Computed values

compound & symmetry & functional & result \\
\hline
UGeO₄ & I4₁/amd & r2SCAN+U & shear modulus 60 GPa; Young modulus 162 GPa \\
Ca₄N₂Te & Cmcm & r2SCAN & shear modulus 35.1 GPa; Young modulus 88.2 GPa; ν 0.26; theoretical density 3.52 g/cc; bulk modulus of elasticity 60.5 GPa; universal elastic anisotropy (AU) 0.39 \\
Nb₂V₃Ir & P6₃/mmc & r2SCAN & shear modulus 92.0 GPa; Young modulus 243 GPa; ν 0.32; theoretical density 9.67 g/cc; bulk modulus of elasticity 228 GPa; universal elastic anisotropy (AU) 0.04 \\
SrGeTeO₆ & P3̄1c & r2SCAN & shear modulus 56.2 GPa; Young modulus 144 GPa; ν 0.28; theoretical density 5.24 g/cc; bulk modulus of elasticity 102 GPa; universal elastic anisotropy (AU) 1.2 \\
cobalt metastannate (CoSnO₃) & R3c & r2SCAN+U & shear modulus 85 GPa; Young modulus 222 GPa \\
Sr2In7 & P-3m1 & r2SCAN & shear modulus 14 GPa; Young modulus 37 GPa \\
ZrPd₂Zn₂ & C2/m & r2SCAN & shear modulus 30.2 GPa; Young modulus 84.7 GPa; ν 0.40; theoretical density 9.21 g/cc; bulk modulus of elasticity 141 GPa; universal elastic anisotropy (AU) 3.6 \\
TiCu3Al & Cmcm & r2SCAN & shear modulus 63.4 GPa; Young modulus 167 GPa; ν 0.32; theoretical density 6.79 g/cc; bulk modulus of elasticity 151 GPa; universal elastic anisotropy (AU) 2.5 \\
AgIn₃Sb₂Te₂ & P4̄m2 & r2SCAN+rVV10 & shear modulus 17 GPa; Young modulus 46 GPa \\
CsRbHf₆O₁₃ & Cm & r2SCAN & shear modulus 51 GPa; Young modulus 133 GPa \\
Ti2Co2Ir2ZnIn & P-4m2 & r2SCAN & shear modulus 73.3 GPa; Young modulus 195 GPa; ν 0.33; theoretical density 11.4 g/cc; bulk modulus of elasticity 191 GPa; universal elastic anisotropy (AU) 1.3 \\
GaVO4 & Cmcm & r2SCAN & shear modulus 63.6 GPa; Young modulus 160 GPa; ν 0.26; theoretical density 4.46 g/cc; bulk modulus of elasticity 107 GPa; universal elastic anisotropy (AU) 0.33 \\
Ca₂HfTaP₄ & P2/m & r2SCAN & shear modulus 66.7 GPa; Young modulus 163 GPa; ν 0.22; theoretical density 5.85 g/cc; bulk modulus of elasticity 96.5 GPa; universal elastic anisotropy (AU) 0.66 \\
Sr₃Ni₇N₄ & Immm & r2SCAN & shear modulus 43 GPa; Young modulus 113 GPa \\
ZnTiTeO6 & P-31c & r2SCAN & shear modulus 55.4 GPa; Young modulus 147 GPa; ν 0.33; theoretical density 5.59 g/cc; bulk modulus of elasticity 137 GPa; universal elastic anisotropy (AU) 1.1 \\
La₂TiGe₆ & Fm3̄m & r2SCAN & shear modulus 36.6 GPa; Young modulus 96.3 GPa; ν 0.32; theoretical density 6.75 g/cc; bulk modulus of elasticity 87.1 GPa; universal elastic anisotropy (AU) 0.01 \\
BaSiTeO₆ & P312 & r2SCAN & shear modulus 56 GPa; Young modulus 145 GPa \\
TaW₃ & Cmmm & r2SCAN & shear modulus 129 GPa; Young modulus 337 GPa; ν 0.31; theoretical density 18.6 g/cc; bulk modulus of elasticity 289 GPa; universal elastic anisotropy (AU) 0.08 \\
Mn2NiGe & P4/mmm & r2SCAN & shear modulus 71.0 GPa; Young modulus 177 GPa; ν 0.24; theoretical density 7.66 g/cc; bulk modulus of elasticity 114 GPa; universal elastic anisotropy (AU) 0.44 \\
Sr₃Ru₃O₁₃ & P1̄ & r2SCAN & shear modulus 25 GPa; Young modulus 66 GPa \\
CaNi₃ZnAl & P6̄m2 & LDA & shear modulus 69 GPa; Young modulus 176 GPa \\
SrAgCrTe₃ & P2₁/m & r2SCAN+rVV10 & shear modulus 18.1 GPa; Young modulus 47.5 GPa; ν 0.31; theoretical density 6.41 g/cc; bulk modulus of elasticity 39.5 GPa; universal elastic anisotropy (AU) 3.5 \\
Sc₆FeCo₅ & Immm & r2SCAN & shear modulus 58.4 GPa; Young modulus 146 GPa; ν 0.25; theoretical density 5.48 g/cc; bulk modulus of elasticity 98.1 GPa; universal elastic anisotropy (AU) 0.04 \\
NbNiB3 & Cmcm & r2SCAN & shear modulus 131 GPa; Young modulus 341 GPa; ν 0.30; theoretical density 6.93 g/cc; bulk modulus of elasticity 282 GPa \\